Simulation summary

inverse spinel Mg2O4Sn (space group Imma, No. 74), temperature: 300 K | DFT-r2SCAN | upper cut-off frequency enclosing 50% of the integrated spectral thermal conductivity κ(ω) for 100 nm grains 112 cm-1 | upper cut-off frequency enclosing 90% of the integrated spectral thermal conductivity κ(ω) for 100 nm grains 317 cm-1
Mg2O6TaV (space group R3, No. 146), temperature: 300 K | r2SCAN+U | upper cut-off frequency enclosing 50% of the integrated spectral thermal conductivity κ(ω) for 100 nm grains 85 cm-1 | upper cut-off frequency enclosing 90% of the integrated spectral thermal conductivity κ(ω) for 100 nm grains 286 cm-1
F4LiY (space group I4_1/a, No. 88), temperature: 600 K | DFT-r2SCAN | upper cut-off frequency enclosing 50% of the integrated spectral thermal conductivity κ(ω) for 100 nm grains 70 cm-1 | upper cut-off frequency enclosing 90% of the integrated spectral thermal conductivity κ(ω) for 100 nm grains 270 cm-1
CaGeMnO4 (space group Pnma, No. 62), temperature: 300 K | r2SCAN+U | upper cut-off frequency enclosing 50% of the integrated spectral thermal conductivity κ(ω) for 100 nm grains 74 cm-1 | upper cut-off frequency enclosing 90% of the integrated spectral thermal conductivity κ(ω) for 100 nm grains 185 cm-1